Computed values

r2SCAN+U predicts that FeCaTeO₆ (space group C2) (remark: the magnetic order is undecided) has a magnetic moment of 4.00 μB per formula unit.

DFT-r2SCAN predicts that boron arsenide (BAs) (space group P4₂/mnm) has a magnetic moment of 0.00 μB per formula unit.

r2SCAN+rVV10 gives Fr₂Cu₂Cl₅ (francium copper chloride) (space group Imma) a magnetic moment of 0.67 μB per formula unit.

DFT-r2SCAN gives AlTi₂N₃ (aluminum titanium nitride) (space group P3m1) a magnetic moment of 0.00 μB per formula unit.

DFT (LDA) gives the Fe-Co-Ni compound FeCoNi₃ (space group I4mm) (remark: another spin order may be lower) a magnetic moment of 5.76 μB per formula unit.

DFT-HSE06 predicts that Li4MnCo3O8 (space group R-3m) (remark: another spin order may be lower) has a magnetic moment of 2.00 μB per formula unit.

optB86b-vdW predicts that trigonal BaSi2 (space group P-3m1) has a magnetic moment of 0.00 μB per formula unit.

DFT-r2SCAN gives SrOsF8 (space group P-42m) a magnetic moment of 0.00 μB per formula unit.

DFT-r2SCAN gives Ni₃Nb₂O₈ (nickel niobium oxide) (space group C2/c) a magnetic moment of 0.00 μB per formula unit.

DFT-r2SCAN predicts that KNaCaLu4O8 (space group P21/m) has a magnetic moment of 0.00 μB per formula unit.

r2SCAN+U predicts that MnNiTeO₆ (space group P312) has a magnetic moment of 0.00 μB per formula unit.

r2SCAN+U predicts that KCu4(AsO4)3 (space group C2/c) has a magnetic moment of 0.00 μB per formula unit.